* Zn3Al2Se6 (zinc aluminum selenide) in R3: r2SCAN lattice vibrational free energy at 50 K 33 meV atom⁻¹, lattice vibrational free energy at 100 K 28 meV atom⁻¹, lattice vibrational free energy at 200 K 8 meV atom⁻¹, lattice vibrational free energy at 298 K -22 meV atom⁻¹, lattice vibrational free energy at 600 K -157 meV atom⁻¹, lattice vibrational free energy at 1000 K -396 meV atom⁻¹
* RbK2Na6Bi3 intermetallic in P-3m1: HSE06 (remark: without spin-orbit coupling) theoretical energy band gap 0.52 eV
* brownmillerite-type AlCa2MnO5: r2SCAN+U formation enthalpy -3.02 eV/atom
* PbFe2Cl8 (lead iron chloride) in C2/m: r2SCAN+U+rVV10 formation enthalpy -1.08 eV/atom
* Y3MnGaS7 (yttrium manganese gallium sulfide) in P63: r2SCAN conduction-band effective mass parallel to the ab plane 3.5 m_0, effective electron mass in the c direction 1.2 m_0
* layered lithium chromium oxide: derived from harmonic phonons (r2SCAN+U, with PBEsol+U's Born charges) harmonic volumetric heat capacity at 298 K (r2SCAN+U) 3.46 MJ/(m³·K)
* C44H22F4N4 in P-1: r2SCAN+rVV10 effective mass of electrons at an angle of 2° to the crystallographic a axis 0.94 m_0, electron m* at 5° relative to the a–b plane normal 4.5 m_0, conduction-band effective mass at 5° to the b direction 38 m_0
* amorphous Si59H29C12 at 2.250 g/cm³: r2SCAN+rVV10 (remark: a learned potential made the glass; the alloy has partly unmixed) harmonic phonon specific heat at 100 K 0.316 J/(g K), harmonic phonon specific heat at 150 K 0.491 J/(g K), harmonic phonon specific heat at 200 K 0.632 J/(g K), harmonic phonon specific heat at 250 K 0.740 J/(g K), harmonic phonon specific heat at room temperature 0.824 J/(g K), harmonic phonon specific heat at 400 K 0.942 J/(g K)
* BaMg2Pb2 in P4/nmm: r2SCAN + spin-orbit coupling (remark: The undoped crystal's own electrons and holes change the coefficient by 10 μV/K or more up to 10²¹ per cm³ at 300 K, up to 10²¹ at 600 K and up to 10²¹ at 900 K, and the second set's often at heavier doping and lower temperature too. Those values, of which some even have their sign reversed, hang on the overlap, and on giving electrons and holes the same relaxation time. r2SCAN can close a real gap. HSE06 gives these bands no gap) a-axis Seebeck coefficient α_a (undoped, T = 600 K) -38 uV/K, a-axis Seebeck coefficient α_a (undoped, T = 900 K) -45 uV/K, undoped c-axis Seebeck coefficient at room temperature 50 uV/K, undoped c-axis Seebeck coefficient at 600 K 75 uV/K, undoped c-axis Seebeck coefficient at 900 K 92 uV/K
* Li4RhH5 in I4/m: PBEsol with the coupling to phonons γ 5.40 mJ/(mol K²)
* Gd3NbO7 in P-1: r2SCAN formation energy relative to the convex hull 0.0 meV atom⁻¹, cohesive energy E_c 7.05 eV/atom, D_calc 7.43 g/cm3
* AgPS3 in C2/m: r2SCAN + spin-orbit coupling undoped electrical conductivity over relaxation time at 900 K 0.00079 ×10¹⁸ per Ω m s
* Ruddlesden–Popper Cd2Cl7Cs3: r2SCAN+rVV10 formation energy relative to the convex hull 0.0 meV atom⁻¹, cohesive energy E_c 3.13 eV/atom, D_calc 3.90 g/cm3
* wurtzite AlN in P63mc, Cr substituting for Al, 1 in 36: PBEsol theoretical gap between the highest occupied and lowest unoccupied levels 0.000 eV
* Ta2PdSe6 (tantalum palladium selenide) in C2/m: rev-vdW-DF2 volume per atom 22.2 Å³ per atom
* Y3MgIn3Te8 in R-3m: r2SCAN+rVV10 ⟨q_Bader⟩(Y) 1.81 e, ⟨q_Bader⟩(Mg) 1.65 e, ⟨q_Bader⟩(In) 0.69 e, ⟨q_Bader⟩(Te) -1.14 e